Computed values

| compound | space group | system | method | remark | result |
|---|---|---|---|---|---|
| BiAgPd3 | P2_1/m, No. 11 | - | r2SCAN | - | bare conduction-electron plasma energy E_p 4.75 eV; minimum Drude plasma frequency over polarization directions 4.25 eV; −ε′/ε″ (633 nm) 0.38; solar absorptance at zero transmittance 37 %; luminous transmittance of a 10 nm thick film 27 %; spectral extent of optical hyperbolicity 0.00 eV |
| YbBr2 (ytterbium(II) bromide) | Pbcn, No. 60 | - | r2SCAN+rVV10 | - | electron mass parallel to the c-axis 0.30 m0; effective electron mass in the b direction 0.30 m0; electron effective mass along [100] 0.32 m0 |
| Zn2SiTe4 | I-42m | holes | r2SCAN+SOC | - | Seebeck coefficient (1e+18 cm⁻³ doping, 900 K) 685 μV/K; Seebeck coefficient (1e+19 cm⁻³ doping, 900 K) 488 μV/K; Seebeck coefficient (1e+20 cm⁻³ doping, 900 K) 294 μV/K; Seebeck coefficient (1e+21 cm⁻³ doping, 900 K) 126 μV/K |
| Ac4N2O2BrCl | Cm, No. 8 | - | r2SCAN+D3(BJ)-ATM | doubtful | m_h* (harmonic average over directions) 4.710 m0 |
| GaSrGe | P6_3/mmc, No. 194 | - | r2SCAN | - | phonon energy at 50% accumulation of the 77 K electrical resistivity 8.8 meV |
| scheelite-type sodium periodate | I4_1/a, No. 88 | - | r2SCAN | - | specific heat capacity at constant volume c_V (T = 298 K) 0.542 kJ/(kg K) |
| CrNb3Zr2N6 | P3m1, No. 156 | NSP calculation | LDA | doubtful: it includes the strain energy of another functional's geometry | energy difference ΔE relative to the ferromagnetically initialised solution 122.0 meV per Cr atom |
| CoSc3 | Immm, No. 71 | - | r2SCAN | - | plasma frequency ω_p 3.59 eV; Fermi velocity v_F (rms) 3.34 ×10⁵ m/s; resistivity–mean free path product (ρλ) 13.2 ×10⁻¹⁶ Ω m²; lowest plasma frequency ω_p 3.10 eV; max. plasma freq. 3.82 eV; ρλ product along the best axis 10.9 ×10⁻¹⁶ Ω m² |
| NiPS3 (nickel phosphorus trisulfide) | C2/m, No. 12 | at a temperature of 600 K | r2SCAN+rVV10 | - | phonon thermal conductivity in the a direction inside one 100 nm grain 4.6 W m-1 K-1; κ_L ∥ b (within one 100 nm grain) 4.4 W m-1 K-1; κ_L ∥ c (within one 100 nm grain) 1.0 W m-1 K-1 |
| jacobsite (manganese ferrite) | - | - | vdW-DF2 | - | c33 187 GPa; c44 68.4 GPa; c66 68.4 GPa |
| HoGa2 (holmium digallide) | Fd-3m, No. 227 | - | MACE-MPA-0 (machine-learned potential) | - | wavenumber of the lowest-lying optical phonon at the Brillouin zone centre (negative if imaginary) 54.39 cm-1 |
| Ca2H3Br | P-3m1 | - | r2SCAN | - | single-axis rms displacement u_rms (Ca, 0 K) 0.054 Å; single-axis rms displacement u_rms (H, 0 K) 0.148 Å; single-axis rms displacement u_rms (Br, 0 K) 0.048 Å |